DFT results

Q: What does DFT-HSE06 give for monoclinic Br₁₂OsS₂ (space group C2/m) (remark: another spin order may be lower)?
A: The magnetic moment is 2.00 μB/formula unit.

Q: What does DFT (LDA) give for tetragonal Co₃Ir (space group P4/mmm) (remark: another spin order may be lower)?
A: The net magnetic moment is 4.36 μB per formula unit.

Task: estimate the DFT-r2SCAN result for MoCu3S4 (space group Imm2).
Answer: net magnetic moment 0.48 μB/formula unit

Task: estimate the DFT-r2SCAN result for TaNbV3Ge (space group P63mc).
Answer: net magnetic moment 0.00 μB per formula unit

Task: estimate the PBE+U result for VBi4Al7O18 (space group P2) (remark: another spin order may be lower).
Answer: total spin moment per formula unit 2.01 μB

Task: estimate the DFT-PBE result for cubic AgMnPtSn (space group F-43m) (remark: another spin order may be lower).
Answer: net magnetic moment 4.07 μB/formula unit

Q: What does DFT-r2SCAN give for tetragonal Li₂Pb (space group I4/mmm)?
A: The net moment per formula unit is 0.00 μB.

Q: What does DFT-r2SCAN give for cubic BeCu₂Zn (space group Fm-3m)?
A: The magnetic moment is 0.00 μB per formula unit.

Task: estimate the r²SCAN+rVV10 result for tetragonal I₅In₄Rb (space group P4/mmm).
Answer: total magnetic moment 0.00 μB/formula unit

Q: What does r²SCAN+rVV10 give for monoclinic Ag₂Ba₂CeS₅ (space group C2/m)?
A: The total magnetic moment per formula unit is 0.00 Bohr magnetons.

Task: estimate the DFT-HSE06 result for monoclinic B₂O₆S (space group C2).
Answer: total magnetic moment per formula unit 0.00 μB

Q: What does DFT-PBEsol give for tetragonal Fe₂Ni₅Zn (space group I4/mmm)?
A: The magnetic moment is 7.28 μB/formula unit.

Q: What does DFT-r2SCAN give for monoclinic Ge₂HfN₅Y (space group C2/m)?
A: The net moment per formula unit is 0.00 μB.

Q: What does r²SCAN+rVV10 give for Y6C3N2 (space group C2/m)?
A: The total spin moment is 0.1 μB per formula unit.

Q: What does r²SCAN+U give for AgFe(CO3)2 (space group R-3)?
A: The magnetic moment is 0.00 μB per formula unit.

Q: What does r²SCAN+rVV10 give for NaLiV2Mo2O12 (space group P-1)?
A: The magnetic moment per formula unit is 0.00 μB.

Q: What does DFT-r2SCAN give for orthorhombic Ga₃NiY₄ (space group Pmm2)?
A: The total magnetic moment is 0.36 μB per formula unit.

Task: estimate the DFT-r2SCAN result for rhombohedral B₃Ba₃O₉Y (space group R-3).
Answer: total spin moment 0.00 μB/formula unit

Task: estimate the DFT-HSE06 result for rhombohedral CsGd₄Rb₃S₈ (space group R-3m) (remark: another spin order may be lower).
Answer: total magnetic moment 28.0 μB/formula unit

Q: What does DFT-PBE give for cubic Pd₆PtRh (space group Fm-3m)?
A: The total magnetic moment is 0.00 μB per formula unit.

Q: What does r²SCAN+rVV10 give for orthorhombic CaCd₁₂F₁₇Te₈Tl₇ (space group Imm2)?
A: The magnetic moment is 0.00 μB per formula unit.

Q: What does DFT-r2SCAN give for TiNb4MoSn2 (space group P-4m2)?
A: The total magnetic moment is 0.00 μB/formula unit.

Task: estimate the DFT-r2SCAN result for orthorhombic C₂CsN₃₄Si₁₈Ta₂W₇ (space group Amm2).
Answer: total magnetization 0.00 μB per formula unit

Q: What does r²SCAN+rVV10 give for monoclinic MnO₄Se (space group C2/m)?
A: The magnetic moment per formula unit is 0.00 μB.

Task: estimate the DFT-r2SCAN result for tetragonal Al₂SiSrZn (space group I4mm).
Answer: magnetic moment 0.00 μB per formula unit

Q: What does DFT-r2SCAN give for tetragonal CuFePtRh (space group P4mm)?
A: The total spin moment is 4.6 μB per formula unit.

Q: What does DFT-r2SCAN give for orthorhombic ReScSi (space group Pnma)?
A: The total spin moment per formula unit is 0.00 μB.

Q: What does DFT-r2SCAN give for tetragonal Ba₄O₈RuV (space group P4/mmm)?
A: The total magnetic moment is 0.00 μB per formula unit.

Q: What does DFT-r2SCAN give for orthorhombic Cu₂NiSn (space group Pmmn)?
A: The net moment is 0.00 μB/formula unit.

Task: estimate the r²SCAN+rVV10 result for Ba2Eu2Sb2O (space group I4/mmm) (remark: the magnetic order is undecided).
Answer: total magnetic moment per formula unit 13.98 Bohr magnetons

Task: estimate the r²SCAN+U result for Cs5Co2O6(O2) (space group C2/m).
Answer: total spin moment per formula unit 0.00 μB

Q: What does DFT-PBEsol give for cubic Co₈N (space group Fm-3m)?
A: The magnetic moment is 10.99 μB per formula unit.